Calculated properties

According to derived from diffusion Monte Carlo on cohesion (with LDA's fixed nodes) and from the RPA on formation and cohesion (on r²SCAN's orbitals), ordered Sr₁.₂₅Ca₀.₇₅Si (Pm) has a RPA underestimation of the cohesive energy of 0.18 eV atom⁻¹.